Calculated properties

compound  space group  method  result  experiment
CaAuGe2  No. 63  r2SCAN  energy above the ground-state hull 104 meV atom⁻¹; E_coh per atom 3.80 eV atom⁻¹; electronic density of states at the Fermi level N(EF) 0.27 per eV per atom; unenhanced Sommerfeld coefficient γ 2.56 mJ/(mol K²); crystal density 7.42 g/cm^3; heat of formation with spin-orbit effects included -0.502 eV atom⁻¹  -
Ca3ScAu4  No. 123  r2SCAN  energy above the ground-state hull 34 meV atom⁻¹; E_coh per atom 3.82 eV atom⁻¹; electronic density of states at the Fermi level N(EF) 0.68 per eV per atom; unenhanced Sommerfeld coefficient γ 12.72 mJ/(mol K²); crystal density 8.86 g/cm^3; heat of formation with spin-orbit effects included -0.839 eV atom⁻¹  -
Mg6AuGa2  No. 71  r2SCAN  energy above the ground-state hull 69 meV atom⁻¹; E_coh per atom 2.37 eV atom⁻¹; electronic density of states at the Fermi level N(EF) 0.41 per eV per atom; unenhanced Sommerfeld coefficient γ 8.73 mJ/(mol K²); crystal density 4.01 g/cm^3; heat of formation with spin-orbit effects included -0.222 eV atom⁻¹  -
VCrP4  Cm  r2SCAN  energy above the ground-state hull 53 meV atom⁻¹; E_coh per atom 4.11 eV atom⁻¹; electronic density of states at the Fermi level N(EF) 0.15 per eV per atom; unenhanced Sommerfeld coefficient γ 2.04 mJ/(mol K²); crystal density 4.78 g/cm^3  -
Sr4GaSn3  Pmm2  r2SCAN  energy above the ground-state hull 15 meV atom⁻¹; E_coh per atom 3.21 eV atom⁻¹; electronic density of states at the Fermi level N(EF) 0.27 per eV per atom; unenhanced Sommerfeld coefficient γ 5.04 mJ/(mol K²); crystal density 4.74 g/cm^3; heat of formation with spin-orbit effects included -0.740 eV atom⁻¹  -
La2Ni4IrSn3  P-4m2  r2SCAN  energy above the ground-state hull 102 meV atom⁻¹; E_coh per atom 4.79 eV atom⁻¹; electronic density of states at the Fermi level N(EF) 0.82 per eV per atom; unenhanced Sommerfeld coefficient γ 19.4 mJ/(mol K²); crystal density 9.05 g/cm^3; heat of formation with spin-orbit effects included -0.456 eV atom⁻¹  -
V2In  No. 139  r2SCAN  energy above the ground-state hull 22 meV atom⁻¹; E_coh per atom 3.94 eV atom⁻¹; electronic density of states at the Fermi level N(EF) 1.11 per eV per atom; unenhanced Sommerfeld coefficient γ 7.83 mJ/(mol K²); crystal density 7.34 g/cm^3  -
TaRu2  No. 62  r2SCAN  energy above the ground-state hull 41 meV atom⁻¹; E_coh per atom 7.17 eV atom⁻¹; electronic density of states at the Fermi level N(EF) 0.62 per eV per atom; unenhanced Sommerfeld coefficient γ 4.35 mJ/(mol K²); crystal density 14.11 g/cm^3; heat of formation with spin-orbit effects included -0.322 eV atom⁻¹  -
Zr2PdPtAl2  No. 187  r2SCAN  energy above the ground-state hull 89 meV atom⁻¹; E_coh per atom 5.61 eV atom⁻¹; electronic density of states at the Fermi level N(EF) 0.57 per eV per atom; unenhanced Sommerfeld coefficient γ 8.04 mJ/(mol K²); crystal density 8.66 g/cm^3; heat of formation with spin-orbit effects included -0.881 eV atom⁻¹  -
Zr6Co2Ga  No. 71  r2SCAN  energy above the ground-state hull 104 meV atom⁻¹; E_coh per atom 5.37 eV atom⁻¹; electronic density of states at the Fermi level N(EF) 0.80 per eV per atom; unenhanced Sommerfeld coefficient γ 17.01 mJ/(mol K²); crystal density 6.94 g/cm^3  -
Y2Pd4InSn  No. 164  r2SCAN  energy above the ground-state hull 1 meV atom⁻¹; E_coh per atom 4.68 eV atom⁻¹; electronic density of states at the Fermi level N(EF) 0.56 per eV per atom; unenhanced Sommerfeld coefficient γ 10.56 mJ/(mol K²); crystal density 8.62 g/cm^3; heat of formation with spin-orbit effects included -0.890 eV atom⁻¹  -
BaHfSb2  R-3m  r²SCAN+rVV10  energy above the ground-state hull 8 meV atom⁻¹; E_coh per atom 4.55 eV atom⁻¹; electronic density of states at the Fermi level N(EF) 0.17 per eV per atom; unenhanced Sommerfeld coefficient γ 1.64 mJ/(mol K²); crystal density 7.30 g/cm^3; heat of formation with spin-orbit effects included -0.934 eV atom⁻¹  -
VFe3Ni4  No. 139  r2SCAN  energy above the ground-state hull 22 meV atom⁻¹; E_coh per atom 4.79 eV atom⁻¹; electronic density of states at the Fermi level N(EF) 0.51 per eV per atom; unenhanced Sommerfeld coefficient γ 9.60 mJ/(mol K²); crystal density 8.34 g/cm^3  -
Co5Pd  Cmmm  r2SCAN  energy above the ground-state hull 55 meV atom⁻¹; E_coh per atom 4.57 eV atom⁻¹; electronic density of states at the Fermi level N(EF) 0.88 per eV per atom; unenhanced Sommerfeld coefficient γ 12.42 mJ/(mol K²); crystal density 9.55 g/cm^3  -
MnFe2B4  No. 71  r2SCAN  energy above the ground-state hull 31 meV atom⁻¹; E_coh per atom 5.61 eV atom⁻¹; electronic density of states at the Fermi level N(EF) 0.26 per eV per atom; unenhanced Sommerfeld coefficient γ 4.20 mJ/(mol K²); crystal density 6.28 g/cm^3  -
CaRu2Ge2  No. 139  r2SCAN  energy above the ground-state hull 0.0 meV atom⁻¹; E_coh per atom 5.05 eV atom⁻¹; electronic density of states at the Fermi level N(EF) 0.38 per eV per atom; unenhanced Sommerfeld coefficient γ 4.45 mJ/(mol K²); crystal density 7.13 g/cm^3  -
CaMgCu2  R-3m  r2SCAN  energy above the ground-state hull 69 meV atom⁻¹; E_coh per atom 2.95 eV atom⁻¹; electronic density of states at the Fermi level N(EF) 0.45 per eV per atom; unenhanced Sommerfeld coefficient γ 4.24 mJ/(mol K²); crystal density 3.84 g/cm^3  -
La6NiIr2Pt  No. 146  r2SCAN  energy above the ground-state hull 55 meV atom⁻¹; E_coh per atom 5.48 eV atom⁻¹; electronic density of states at the Fermi level N(EF) 0.71 per eV per atom; unenhanced Sommerfeld coefficient γ 16.8 mJ/(mol K²); crystal density 8.16 g/cm^3; heat of formation with spin-orbit effects included -0.637 eV atom⁻¹  -
TiIrSn  No. 62  r2SCAN  energy above the ground-state hull 261 meV atom⁻¹; E_coh per atom 5.49 eV atom⁻¹; electronic density of states at the Fermi level N(EF) 0.55 per eV per atom; unenhanced Sommerfeld coefficient γ 3.93 mJ/(mol K²); crystal density 11.09 g/cm^3; heat of formation with spin-orbit effects included -0.456 eV atom⁻¹  -
Zr4GeC2S  No. 187  r2SCAN  energy above the ground-state hull 32 meV atom⁻¹; E_coh per atom 6.82 eV atom⁻¹; electronic density of states at the Fermi level N(EF) 0.40 per eV per atom; unenhanced Sommerfeld coefficient γ 7.52 mJ/(mol K²); crystal density 6.38 g/cm^3  -
NaTl  P63/mmc  r2SCAN  energy above the ground-state hull 47 meV atom⁻¹; E_coh per atom 1.70 eV atom⁻¹; electronic density of states at the Fermi level N(EF) 0.17 per eV per atom; unenhanced Sommerfeld coefficient γ 0.82 mJ/(mol K²); crystal density 6.37 g/cm^3; heat of formation with spin-orbit effects included -0.163 eV atom⁻¹  NaTl (B32, Fd-3m): formation enthalpy = -37.6 kJ/mol
La3Ni2Al3  Cmcm  r2SCAN  energy above the ground-state hull 72 meV atom⁻¹; E_coh per atom 4.43 eV atom⁻¹; electronic density of states at the Fermi level N(EF) 0.84 per eV per atom; unenhanced Sommerfeld coefficient γ 15.84 mJ/(mol K²); crystal density 5.64 g/cm^3  -
BaIrSb  P213  r²SCAN+rVV10  energy above the ground-state hull 83 meV atom⁻¹; E_coh per atom 4.96 eV atom⁻¹; electronic density of states at the Fermi level N(EF) 0.23 per eV per atom; unenhanced Sommerfeld coefficient γ 1.62 mJ/(mol K²); crystal density 8.65 g/cm^3; heat of formation with spin-orbit effects included -0.729 eV atom⁻¹  -
HfPt5Zn2  No. 139  r2SCAN  energy above the ground-state hull 32 meV atom⁻¹; E_coh per atom 5.57 eV atom⁻¹; electronic density of states at the Fermi level N(EF) 0.34 per eV per atom; unenhanced Sommerfeld coefficient γ 6.40 mJ/(mol K²); crystal density 17.59 g/cm^3; heat of formation with spin-orbit effects included -0.829 eV atom⁻¹  -
CaAu3Sn3  No. 11  r2SCAN  energy above the ground-state hull 75 meV atom⁻¹; E_coh per atom 3.50 eV atom⁻¹; electronic density of states at the Fermi level N(EF) 0.36 per eV per atom; unenhanced Sommerfeld coefficient γ 6.02 mJ/(mol K²); crystal density 9.86 g/cm^3; heat of formation with spin-orbit effects included -0.343 eV atom⁻¹  -
Ti6Ni7Ga16  No. 225  r2SCAN  energy above the ground-state hull 36 meV atom⁻¹; E_coh per atom 4.11 eV atom⁻¹; electronic density of states at the Fermi level N(EF) 0.30 per eV per atom; unenhanced Sommerfeld coefficient γ 20.9 mJ/(mol K²); crystal density 7.41 g/cm^3  -
AgAu14Bi  P4/mmm  r2SCAN  energy above the ground-state hull 44 meV atom⁻¹; E_coh per atom 3.29 eV atom⁻¹; electronic density of states at the Fermi level N(EF) 0.31 per eV per atom; unenhanced Sommerfeld coefficient γ 11.7 mJ/(mol K²); crystal density 17.49 g/cm^3; heat of formation with spin-orbit effects included 0.049 eV atom⁻¹  -
Ni5VO4(BO3)2  No. 26  r²SCAN+U  energy above the ground-state hull 24 meV atom⁻¹; electronic density of states at the Fermi level N(EF) 0.16 per eV per atom; unenhanced Sommerfeld coefficient γ 6.8 mJ/(mol K²); crystal density 5.22 g/cm^3  -
Sr4ZnSi3  No. 25  r2SCAN  energy above the ground-state hull 51 meV atom⁻¹; E_coh per atom 3.29 eV atom⁻¹; electronic density of states at the Fermi level N(EF) 0.34 per eV per atom; unenhanced Sommerfeld coefficient γ 6.48 mJ/(mol K²); crystal density 3.60 g/cm^3  -
La2Pt9Al16  No. 71  r2SCAN  energy above the ground-state hull 0.0 meV atom⁻¹; E_coh per atom 5.39 eV atom⁻¹; electronic density of states at the Fermi level N(EF) 0.24 per eV per atom; unenhanced Sommerfeld coefficient γ 15.4 mJ/(mol K²); crystal density 8.96 g/cm^3; heat of formation with spin-orbit effects included -1.067 eV atom⁻¹  -
Y4BiSbSe2  No. 10  r²SCAN+rVV10  energy above the ground-state hull 16 meV atom⁻¹; E_coh per atom 5.16 eV atom⁻¹; electronic density of states at the Fermi level N(EF) 0.38 per eV per atom; unenhanced Sommerfeld coefficient γ 7.28 mJ/(mol K²); crystal density 6.51 g/cm^3; heat of formation with spin-orbit effects included -1.642 eV atom⁻¹  -
HfIrPt2  No. 123  r2SCAN  energy above the ground-state hull 26 meV atom⁻¹; E_coh per atom 7.24 eV atom⁻¹; electronic density of states at the Fermi level N(EF) 0.64 per eV per atom; unenhanced Sommerfeld coefficient γ 6.08 mJ/(mol K²); crystal density 20.04 g/cm^3; heat of formation with spin-orbit effects included -1.008 eV atom⁻¹  -